- monoclinic BaZnB₂O₅ (C2, No. 5): r2SCAN meta-GGA CBM effective mass 0.53 m0
- cubic SrSnO₃, (111) biaxial strain, ε = +3%: AM05 CBM effective mass 0.17 m0
- Cu2MnCl4 (I-4): TASK CBM effective mass 0.43 m0
- monoclinic Rb₂KIrF₆ (C2/m, No. 12): r2SCAN meta-GGA CBM effective mass 3.60 m0
- Rb2BaThTe4 (P2/m): GGA-PBEsol CBM effective mass 0.63 m0
- Al4CO4 (Cmc21), +1% biaxial strain in the (001) plane: HSE06 hybrid DFT CBM effective mass 0.39 m0
- monoclinic ordered In₀.₅Al₀.₂₅Ga₀.₂₅Te₀.₂₅Se₀.₇₅ (Cm, No. 8): r2SCAN meta-GGA CBM effective mass 0.27 m0
- triclinic ordered AuHgScTe₀.₅S₂.₅ (P1, No. 1): r2SCAN+SOC CBM effective mass 0.83 m0
- tetragonal CaAgZn₂F₈ (I4̄m2, No. 119): r2SCAN meta-GGA CBM effective mass 11.00 m0
- monoclinic IrSbP (P2₁/c, No. 14): r2SCAN meta-GGA CBM effective mass 1.40 m0
- monoclinic Tl₃HoSc₂Se₆ (C2/m, No. 12): r2SCAN+rVV10 CBM effective mass 1.10 m0
- triclinic C₄H₁₂I₄N₂ (P1̄, No. 2): r2SCAN+D3(BJ) (remark: doubtful) CBM effective mass 1.34 m0
- trigonal HoY₂N₃ (P3̄m1, No. 164): r2SCAN meta-GGA CBM effective mass 0.22 m0
- orthorhombic Cs₃WH₇ (Fmm2, No. 42): r2SCAN meta-GGA CBM effective mass 1.10 m0
- tetragonal Cs₂Cu₂TiS₄ (P4₂/mcm, No. 132): r2SCAN+rVV10 CBM effective mass 0.89 m0
- NaLiZnO2 (P3m1), -3.6% uniaxial strain along [0001], other dimensions held: DFT-LDA CBM effective mass 0.29 m0